Calculated properties

| compound | symmetry | functional | result |
|---|---|---|---|
| Pt<sub>4</sub>Pd<sub>6</sub>LiZn | I4/mmm | r²SCAN+rVV10 | conventional cell volume (Z = 2) 343.4 Å³; volume per atom 14.31 Å³ |
| cubic dicalcium stannide | - | PET-OMat-S (machine-learned potential) | conventional cell volume (12 atoms) 433.6 Å³ |
| Fe<sub>2</sub>VGa | Fm-3m | r2SCAN | conventional cell volume (Z = 4) 194.6 Å³ |
| Cu<sub>3</sub>S<sub>2</sub> | P6<sub>3</sub>/mmc | r2SCAN | conventional cell volume 159.7 Å³; number of formula units Z 2; volume per atom 15.97 Å³ |
| lead metasilicate (PbSiO<sub>3</sub>) | R32 | PBEsol | conventional cell volume (hexagonal axes) 351.5 Å³; number of formula units Z 6; volume per atom 11.72 Å³ |
| nickel monoboride (NiB) | Pnma | PBEsol | conventional cell volume (8 atoms) 62.97 Å³ |
| MgCuSn | F-43m | PBEsol | conventional cell volume (Z = 4) 233.3 Å³ |
| Sc<sub>2</sub>GeSiO<sub>7</sub> | Cm | SevenNet-0+D3(BJ) (machine-learned potential) | conventional cell volume (Z = 2) 266.3 Å³; volume per atom 12.11 Å³ |
| HoCr<sub>2</sub>B<sub>6</sub> | Immm | PBE | conventional cell volume 164.2 Å³; number of atoms in the cell 18 |
| LuNi2Ge2 | I4/mmm | MACE-MPA-0 (machine-learned potential) | conventional cell volume 158.0 Å³; number of formula units Z 2; volume per atom 15.80 Å³ |
| MgZn<sub>6</sub>S<sub>6</sub>Se | R3m | PBEsol | conventional cell volume (hexagonal axes, 42 atoms) 845.1 Å³ |
| 3C-silicon carbide | - | optB88-vdW | conventional cell volume 83.80 Å³; number of atoms in the cell 8 |
| CaTcO<sub>3</sub> | Pnma | r2SCAN | conventional cell volume (20 atoms) 231.8 Å³; volume per atom 11.59 Å³ |
| Ca<sub>2</sub>FeVO<sub>6</sub> | C2/m | PBE+U | conventional cell volume 225.4 Å³; number of atoms in the cell 20; volume per atom 11.27 Å³ |
| MoSiC2 | P-4m2 | PET-OMAD-S (machine-learned potential) | conventional cell volume 45.99 Å³; number of formula units Z 1 |
| MoGa<sub>2</sub>B | P-3m1 | r2SCAN | conventional cell volume (Z = 2) 111.1 Å³ |
| lanthanum tritelluride (LaTe<sub>3</sub>) | Cmcm | PBE+D3(BJ) | conventional cell volume 498.0 Å³; number of atoms in the cell 16 |
| Hg<sub>3</sub>Al<sub>3</sub>S<sub>3</sub>I<sub>2</sub>Br | P31m | PBEsol | conventional cell volume (Z = 1) 336.4 Å³ |
| V3N | P6322 | MACE-MPA-0 (machine-learned potential) | conventional cell volume 93.69 Å³; number of atoms in the cell 8; volume per atom 11.71 Å³ |
| ZnCoS<sub>2</sub> | P3m1 | r2SCAN | conventional cell volume (Z = 1) 75.72 Å³; volume per atom 18.93 Å³ |
| Pd2NiAu | P4/mmm | EAM (force field) | conventional cell volume (4 atoms) 58.20 Å³ |
| Ir<sub>3</sub>Pd | Pm-3m | MACE-MPA-0 (machine-learned potential) | conventional cell volume 58.05 Å³; number of atoms in the cell 4 |
| Mg<sub>2</sub>Ge<sub>2</sub>As<sub>3</sub>P | C2 | r2SCAN | conventional cell volume 383.2 Å³; number of formula units Z 2; volume per atom 23.95 Å³ |
| MgHgO<sub>2</sub> | R-3m | r²SCANh | conventional cell volume (hexagonal axes) 158.9 Å³; number of atoms in the cell 12 |